{"formula": "orthorhombic SnFeCsS3", "sg": "Fmmm, No. 69", "xc": "r²SCAN+rVV10", "volume of the conventional unit cell [Å³]": 1301, "number of atoms in the cell": 48, "volume per atom [Å³]": 27.10}
{"formula": "CaAs", "sg": "P-62m", "xc": "r2SCAN", "volume of the conventional unit cell (12 atoms) [Å³]": 318.0}
{"formula": "4H-zinc sulphide", "sg": "P63mc, No. 186", "xc": "PBEsol", "volume of the conventional unit cell [Å³]": 153.5, "number of atoms in the cell": 8}
{"formula": "Mg2VO4", "sg": "C2/m", "xc": "HSE06", "volume of the conventional unit cell [Å³]": 158.0, "number of formula units Z": 2}
{"formula": "hexagonal ThPbBr6", "sg": "P-6, No. 174", "xc": "r²SCAN+rVV10", "volume of the conventional unit cell (Z = 1) [Å³]": 245.8}
{"formula": "tetragonal NiPdScCd", "sg": "P4/nmm, No. 129", "xc": "PBEsol", "volume of the conventional unit cell [Å³]": 127.6, "number of formula units Z": 2, "volume per atom [Å³]": 15.94}
{"formula": "HfZrMoCu", "sg": "F-43m", "xc": "r²SCAN+rVV10", "volume of the conventional unit cell [Å³]": 279.8, "number of formula units Z": 4}
{"formula": "cubic Nd8Ag7TlCs16Br48", "sg": "Fm-3m, No. 225", "xc": "HSEsol", "volume of the conventional unit cell (320 atoms) [Å³]": 11810}
{"formula": "orthorhombic Cr6VSr4O16", "sg": "Imm2, No. 44", "xc": "PBE+U", "volume of the conventional unit cell [Å³]": 941.8, "number of atoms in the cell": 54}
{"formula": "hexagonal Ti2MoC2Si", "sg": "P-6m2, No. 187", "xc": "AM05", "volume of the conventional unit cell (Z = 2) [Å³]": 139.2}
{"formula": "AgCuS", "sg": "Cmcm", "xc": "PBE", "volume of the conventional unit cell [Å³]": 231.6, "number of atoms in the cell": 12, "volume per atom [Å³]": 19.30}
{"formula": "tetragonal Co2LaGe2", "sg": "I4/mmm, No. 139", "xc": "PBEsol", "remark": "doubtful: it relaxed to a cell whose proportions differ from the given one's by over 8%", "volume of the conventional unit cell (10 atoms) [Å³]": 165.5, "volume per atom [Å³]": 16.55}
{"formula": "HfSnSe4", "sg": "Cmmm", "xc": "PBEsol", "volume of the conventional unit cell [Å³]": 315.2, "number of formula units Z": 2}
{"formula": "hexagonal Cu2Mg", "sg": "P63/mmc, No. 194", "xc": "PET-OMat-S (machine-learned potential)", "volume of the conventional unit cell (12 atoms) [Å³]": 172.3, "volume per atom [Å³]": 14.36}
{"formula": "paraelectric lithium tantalate", "xc": "PBEsol", "volume of the conventional unit cell (hexagonal axes, 30 atoms) [Å³]": 317.9}
{"formula": "monoclinic Hg4SSe2Te", "sg": "C2, No. 5", "xc": "PET-OMAD-S (machine-learned potential)", "volume of the conventional unit cell (32 atoms) [Å³]": 935.3}
{"formula": "TaO", "sg": "Pm-3m", "xc": "r2SCAN", "volume of the conventional unit cell [Å³]": 74.52, "number of atoms in the cell": 6}
{"formula": "monoclinic MnCuO2", "xc": "r²SCAN+U", "volume of the conventional unit cell (Z = 2) [Å³]": 92.64, "volume per atom [Å³]": 11.58}
{"formula": "orthorhombic ZnYRbSe3", "sg": "Cmcm, No. 63", "xc": "r2SCAN", "volume of the conventional unit cell [Å³]": 694.1, "number of formula units Z": 4}
{"formula": "tetragonal GaInPAs", "sg": "P-4m2, No. 115", "xc": "PBE", "volume of the conventional unit cell [Å³]": 200.0, "number of formula units Z": 2}
{"formula": "rhombohedral Ga3AsS3", "sg": "R3m, No. 160", "xc": "r2SCAN", "volume of the conventional unit cell (hexagonal axes, 21 atoms) [Å³]": 454.2}
{"formula": "monoclinic InAlSi2O7", "sg": "C2, No. 5", "xc": "PBEsol", "volume of the conventional unit cell [Å³]": 235.5, "number of atoms in the cell": 22}
{"formula": "BaCaO2", "sg": "Pnma", "xc": "r2SCAN", "volume of the conventional unit cell [Å³]": 281.7, "number of atoms in the cell": 16}
{"formula": "orthorhombic Al4AgPt2Ni", "sg": "Pmmm, No. 47", "xc": "PBEsol", "volume of the conventional unit cell (8 atoms) [Å³]": 112.3}